Simulation summary

Calculations on Vac_Cu in Cu2MgSiSe3S (Cm) with r2SCAN with HSE06 band edges yield a (0/-1) level relative to the valence band maximum of 0.14 eV and a (0/-1) level's depth below the conduction band minimum of 2.08 eV. Calculations on Li2RuSi3 (P63/mmc) with DFT-r2SCAN yield a net spin moment of 0.00 Bohr magnetons per atom. With r2SCAN+rVV10, we obtain for K2AgVS4 (Fddd) an E_hull of 0.0 meV per atom, an atomization energy per atom of 3.89 eV atom⁻¹ and a ρ of 2.99 g cm⁻³. With DFT-r2SCAN, we obtain for the (001) surface of Ca5Ag2Ga (I4/mcm) (ending in half a plane of Ga over 2 Ca) an electron work function of 3.34 eV. Calculations on Nb3W (Pm-3n) with DFT-HSE06 yield a lowest optical-branch frequency at the BZ center (negative for an imaginary mode) of 86.84 1/cm. With DFT-HSE06, we obtain for N_Se in TmAgSe2 (P212121) (Wyckoff position 4a (0.23, 0.98, 0.53)) (remark: 4f levels left out) a (0/-1) level relative to the valence band maximum of 0.03 eV and a (0/-1) level's depth below the conduction band minimum of 2.02 eV. Calculations on Y5ScNi2Zn4 (C2/m) (+1% biaxial strain parallel to (001)) with DFT-HSE06 yield a V/N of 21.3 Å^3/atom. With r2SCAN+rVV10, we obtain for orthorhombic IrGe (101) on top of cubic GeTe (111) a shortest nearest-neighbour distance across the interface of 2.39 Å and an interfacial dipole energy of 0.78 eV. Calculations on Si5C (P2/m) (-1.5% biaxial strain parallel to (001)) with DFT-r2SCAN yield a longest C bond length in the first coordination shell of 1.631 Å. Calculations on negative charge carriers (e⁻) in Cu2ZnGeSe2S2 (Pmn21) with r2SCAN with spin–orbit coupling (remark: The undoped crystal's own electrons and holes change the coefficient by 10 μV/K or more up to 10¹⁸ per cm³ at 900 K, and the second set's often at heavier doping and lower temperature too. Those values hang on the gap, and on giving electrons and holes the same relaxation time. r2SCAN usually makes a gap too narrow. HSE06 gives these bands a gap of 1.45 eV) yield a thermopower S with 1e+18 carriers/cm³ at 300 K of -243 μV K⁻¹, a thermopower S with 1e+19 carriers/cm³ at 300 K of -91 μV K⁻¹ and a thermopower S with 1e+20 carriers/cm³ at 300 K of -61 μV K⁻¹. Calculations on K3EuV2O8 (P21/m) with DFT-r2SCAN yield an electron effective mass along the b axis of 8.0 m_0. With r2SCAN+rVV10, we obtain for Pa2N3Cl (C2/m) (temperature: 600 K) a phonon thermal conductivity along the a axis of 0.77 W m⁻¹ K⁻¹, a lattice thermal conductivity along the b axis of 4.7 W m⁻¹ K⁻¹ and a κ_L along c of 3.8 W m⁻¹ K⁻¹.